r2SCAN meta-GGA run on Cm3CoAl3Ge2 (space group #189) finished: Im ε_inter at ħω = 0.5 eV = 11, Im ε_inter at ħω = 0.75 eV = 9.9, Im ε_inter at ħω = 1 eV = 18, Im ε_inter at ħω = 1.25 eV = 24, Im ε_inter at ħω = 1.5 eV = 23, Im ε_inter at ħω = 2 eV = 26
r2SCAN meta-GGA run on Cr3V5 (space group #123) finished: Im ε_inter at ħω = 3 eV = 27, Im ε_inter at ħω = 5 eV = 8.6
r2SCAN meta-GGA run on CuS2 (space group #58) finished: Im ε_inter at ħω = 0.5 eV = 14, Im ε_inter at ħω = 0.75 eV = 13, Im ε_inter at ħω = 1 eV = 8.4, Im ε_inter at ħω = 1.25 eV = 5.1, Im ε_inter at ħω = 1.5 eV = 3.9, Im ε_inter at ħω = 2 eV = 1.3
r2SCAN+rVV10 run on La8SiAs3Te4 (space group #166) finished: Im ε_inter at ħω = 3 eV = 6.9, Im ε_inter at ħω = 5 eV = 8.9
r2SCAN meta-GGA run on Pt4Rh3Ru2 (space group #12) finished: Im ε_inter at ħω = 3 eV = 16, Im ε_inter at ħω = 5 eV = 4.5
r2SCAN meta-GGA run on Al6Ga3Zn2 (space group #166) finished: Im ε_inter at ħω = 0.5 eV = 200, Im ε_inter at ħω = 0.75 eV = 110, Im ε_inter at ħω = 1 eV = 61, Im ε_inter at ħω = 1.25 eV = 56, Im ε_inter at ħω = 1.5 eV = 45, Im ε_inter at ħω = 2 eV = 19
r2SCAN meta-GGA run on Sn3Ir2RhY3 (space group #189) finished: Im ε_inter at ħω = 3 eV = 18, Im ε_inter at ħω = 5 eV = 10
r2SCAN+rVV10 run on USb (space group #221) finished: Im ε_inter at ħω = 3 eV = 16, Im ε_inter at ħω = 5 eV = 13
r2SCAN meta-GGA run on Sc4InGaO (space group Cmcm) finished: Im ε_inter at ħω = 0.5 eV = 16, Im ε_inter at ħω = 0.75 eV = 34, Im ε_inter at ħω = 1 eV = 38, Im ε_inter at ħω = 1.25 eV = 39, Im ε_inter at ħω = 1.5 eV = 25, Im ε_inter at ħω = 2 eV = 16
r2SCAN meta-GGA run on AuPdNb (space group #62) finished: Im ε_inter at ħω = 0.5 eV = 27, Im ε_inter at ħω = 0.75 eV = 25, Im ε_inter at ħω = 1 eV = 33, Im ε_inter at ħω = 1.25 eV = 35, Im ε_inter at ħω = 1.5 eV = 33, Im ε_inter at ħω = 2 eV = 23
r2SCAN meta-GGA run on La3Mg2Ga (space group P-3m1) finished: Im ε_inter at ħω = 0.5 eV = 46, Im ε_inter at ħω = 0.75 eV = 25, Im ε_inter at ħω = 1 eV = 32, Im ε_inter at ħω = 1.25 eV = 34, Im ε_inter at ħω = 1.5 eV = 31, Im ε_inter at ħω = 2 eV = 22
r2SCAN meta-GGA run on Ba2Pd4BiAs3 (space group P-4m2) finished: Im ε_inter at ħω = 3 eV = 7.4, Im ε_inter at ħω = 5 eV = 7.6
r2SCAN meta-GGA run on AlVPd2 (space group #123) finished: Im ε_inter at ħω = 3 eV = 12, Im ε_inter at ħω = 5 eV = 6.8
r2SCAN meta-GGA run on CaYGa (space group P63/mmc) finished: Im ε_inter at ħω = 3 eV = 12, Im ε_inter at ħω = 5 eV = 7.2
r2SCAN meta-GGA run on Zn4Ga5Al2 (space group Immm) finished: Im ε_inter at ħω = 0.5 eV = 228, Im ε_inter at ħω = 0.75 eV = 133, Im ε_inter at ħω = 1 eV = 88, Im ε_inter at ħω = 1.25 eV = 86, Im ε_inter at ħω = 1.5 eV = 58, Im ε_inter at ħω = 2 eV = 34
r2SCAN meta-GGA run on Ga3RuSc2 (space group #194) finished: Im ε_inter at ħω = 0.5 eV = 33, Im ε_inter at ħω = 0.75 eV = 29, Im ε_inter at ħω = 1 eV = 34, Im ε_inter at ħω = 1.25 eV = 34, Im ε_inter at ħω = 1.5 eV = 26, Im ε_inter at ħω = 2 eV = 22
r2SCAN+rVV10 run on MgY4Te5 (space group #87) finished: Im ε_inter at ħω = 3 eV = 2.7, Im ε_inter at ħω = 5 eV = 9.3
r2SCAN meta-GGA run on Cu2AgSn (space group Fm-3m) finished: Im ε_inter at ħω = 0.5 eV = 47, Im ε_inter at ħω = 0.75 eV = 19, Im ε_inter at ħω = 1 eV = 6.6, Im ε_inter at ħω = 1.25 eV = 3.5, Im ε_inter at ħω = 1.5 eV = 9.6, Im ε_inter at ħω = 2 eV = 23
r2SCAN meta-GGA run on Mg2ZnGa3 (space group Cm) finished: Im ε_inter at ħω = 3 eV = 21, Im ε_inter at ħω = 5 eV = 3.2
r2SCAN meta-GGA run on SnP4 (space group #14) finished: Im ε_inter at ħω = 3 eV = 16, Im ε_inter at ħω = 5 eV = 11
r2SCAN meta-GGA run on SnPdMg (space group #62) finished: Im ε_inter at ħω = 3 eV = 12, Im ε_inter at ħω = 5 eV = 5.5
r2SCAN meta-GGA run on Y2C (space group #63) finished: Im ε_inter at ħω = 0.5 eV = 13, Im ε_inter at ħω = 0.75 eV = 14, Im ε_inter at ħω = 1 eV = 12, Im ε_inter at ħω = 1.25 eV = 14, Im ε_inter at ħω = 1.5 eV = 12, Im ε_inter at ħω = 2 eV = 11
r2SCAN meta-GGA run on Pd5Mg2 (space group #15) finished: Im ε_inter at ħω = 3 eV = 10, Im ε_inter at ħω = 5 eV = 5.2
r2SCAN meta-GGA run on Ir2TiHfLa (space group #119) finished: Im ε_inter at ħω = 3 eV = 14, Im ε_inter at ħω = 5 eV = 12